- tetragonal In2AlNAs2 (I-4m2), -0.5% biaxial strain parallel to (001): MS1 ΔE vs. the undeformed cell 0.451 meV atom⁻¹, average in-plane stress (tensile positive) -0.552 GPa
- Pd8Ga2Al (Immm): r²SCAN density of states at the Fermi energy 0.31 per eV per atom
- tetragonal Sc2Ru5SiB2 (P4/mbm): r²SCAN density of states at the Fermi energy 0.75 per eV per atom
- hexagonal ZrAsH (P-6m2): r²SCAN minimum Zr–H interatomic distance 2.10 Å, minimum Zr–As interatomic distance 2.78 Å
- amorphous N50Si50 (mass density 2.854 g cm⁻³): r2SCAN+rVV10 (remark: a learned potential made the glass) specific heat capacity in the harmonic approximation at 500 K 0.948 kJ/(kg K), specific heat capacity in the harmonic approximation at 600 K 1.01 kJ/(kg K)
- orthorhombic Sr2PdAs3 (Fmmm): r2SCAN+rVV10 formation enthalpy -0.96 eV/atom
- triclinic BaSr3Co4O12 (P1): HSE computed band gap E_g 2.85 eV
- galena (lead sulphide), (100) surface: r2SCAN+rVV10 surface electron affinity E_ea calculated with a semilocal XC functional 3.67 eV, surface IE (semilocal DFT) 4.11 eV [observed: PbS (Fm-3m): surface electron affinity = 4.6 eV (300 K), surface ionisation energy = 5 eV (photoemission threshold)]
- half-Heusler TiRhSb (F-43m): r²SCAN Ti 3d orbital occupancy per atom 2.8, barycentre of the filled part of the Ti 3d band referenced to the valence band edge E_v -1.72 eV, Rh 4d orbital occupancy per atom 8.4, barycentre of the filled part of the Rh 4d band referenced to the valence band edge E_v -2.98 eV, Sb 5s orbital occupancy per atom 1.5, barycentre of the filled part of the Sb 5s band referenced to the valence band edge E_v -10.05 eV
- tetragonal NbWO4 (I41md): r2SCAN+U formation enthalpy -2.44 eV/atom
- tetragonal Ti2FeNiRh2Al2 (P-4m2): r²SCAN Rh 4d orbital occupancy per atom 8.4, DOS-weighted average of E − E_F over occupied Rh 4d states -3.58 eV, Al 3p orbital occupancy per atom 2.5, DOS-weighted average of E − E_F over occupied Al 3p states -3.65 eV
- MgAg2Au9 (P4/mmm): r²SCAN real dielectric function ε_1(633 nm) -14, dielectric loss factor ε″ at 633 nm wavelength 3.3
- orthorhombic BaErCuSe3 (Cmcm): r2SCAN+rVV10 Ba 5p orbital occupancy per atom 6.0, barycentre of the filled part of the Ba 5p band referenced to the valence band edge E_v -13.12 eV, Er 5d orbital occupancy per atom 2.0, Cu 3d orbital occupancy per atom 9.8, barycentre of the filled part of the Cu 3d band referenced to the valence band edge E_v -1.91 eV, Se 4p orbital occupancy per atom 5.0
- RbDyZnTe3 (Cmcm): r2SCAN+rVV10 and r2SCAN strongest infrared line wavenumber 106 cm⁻¹, integrated molar absorption coefficient of the strongest IR band 241 km/mol, sum of infrared (IR) band intensities 801 km/mol, highest polar longitudinal optical phonon frequency 196 cm⁻¹
- amorphous 26.7Nb2O5–26La2O3–47.3ZrO2 (mol%): r2SCAN+rVV10 (remark: a learned potential made the glass) density 5.511 g/cm^3, E 91.079 GPa, avg. CN of cations 6.487, average bond length d_avg 2.226 Å, per-atom formation energy -3.433 eV/atom
- monoclinic Ba2BiSb3S8 (Cm): MACE-MPA-0+D3(BJ) (machine-learned potential) lowest Γ-point phonon frequency excluding acoustic modes (imaginary reported as negative) -85.44 cm⁻¹
- monoclinic SrZnSeO5 (C2/c), lattice fixed to that of SrZnTeO5: GGA-PBEsol lowest Γ-point phonon frequency excluding acoustic modes (imaginary reported as negative) -172.7 cm⁻¹
- orthorhombic LaPd2Al10 (Fmmm): r²SCAN hyperbolic window width 0.00 eV, average imaginary part of the interband relative permittivity (800–2500 nm) 67
- aluminium nitride (AlN), S–Ca defect pair (S_N–Ca_Al): r²SCAN ε(2+/1+) − E_v -0.23 eV, ε(1+/0) − E_v 0.36 eV
- cubic GeTe(111)/BaCu2Se2(101) stack: r2SCAN+rVV10 with HSE06 band edges valence band offset (GeTe relative to BaCu2Se2) 0.68 eV, conduction band offset (GeTe relative to BaCu2Se2) -0.72 eV
- KInBr3 (P-3): HSE computed smallest valence-to-conduction band separation at the same k-point 3.38 eV, computed band gap including spin-orbit coupling 3.31 eV
- CaCuO2 (P4/mmm), transition: Néel: HSE06 fit to orders mean-field T_N from exchange constants fitted to magnetic orderings in HSE06 774 K, HSE06 Weiss constant from a fit to ordered spin states -905 K, magnon band width W_mag (HSE06 fit to spin configurations) 400 meV
- tetragonal ordered MgSe0.5S0.5 (P4/nmm), (4,4) superlattice: DD-RSH-CAM computed band gap E_g 3.32 eV
- molybdenite (molybdenum(IV) sulfide) (P63/mmc), vacancy–O defect pair (V_Mo–O_S): HSE (remark: v_Mo(-3) may not be converged) complex binding energy (energy released on pairing) for Fermi level at the conduction band minimum 0.52 eV
- Cd2Si2As3P (C2): r²SCAN minimum Si–P interatomic distance 2.27 Å, minimum Si–As interatomic distance 2.36 Å, minimum Cd–P interatomic distance 2.57 Å
- tetragonal MgGaCrO4 (P4122): r2SCAN+U shifted to the HSE06 gap long-wavelength index of refraction 1.92, ε_∞ 3.68, real part of the complex refractive index at 589 nm 1.95, Δn (long-wavelength limit) 0.007, Δn at 589 nm 0.007, reciprocal dispersive power 39
- cubic Sr3GeO5 (P-43m): r²SCAN (remark: signs depend on the cell's orientation) r41 -3.47 pm/V
- trigonal cobalticyanic acid (CoC6N6H3) (P-31m): r²SCAN 11 component of the elastic stiffness tensor in Voigt notation 76.3 GPa, 12 component of the elastic stiffness tensor in Voigt notation 25.1 GPa, 13 component of the elastic stiffness tensor in Voigt notation 71.4 GPa, 33 component of the elastic stiffness tensor in Voigt notation 132 GPa, 44 component of the elastic stiffness tensor in Voigt notation 77.6 GPa, 15 component of the elastic stiffness tensor in Voigt notation 38.6 GPa
- monoclinic Mg3Se2S (Cc): r2SCAN+rVV10 formation enthalpy -1.51 eV/atom
- monoclinic In2P2Se3S5(001) (Cm): r2SCAN+rVV10 surface electron affinity E_ea calculated with a semilocal XC functional 4.60 eV, surface IE (semilocal DFT) 6.13 eV
- Ba3SiO5 (I4/mcm), (301) surface: r2SCAN+rVV10 (remark: may be polar) E_surf 1.06 J/m²
- LaRh4Se8 (R-3m): r²SCAN average volume of lanthanum atoms by Bader partitioning 21.7 Å^3, average volume of rhodium atoms by Bader partitioning 15.8 Å^3, average volume of selenium atoms by Bader partitioning 27.7 Å^3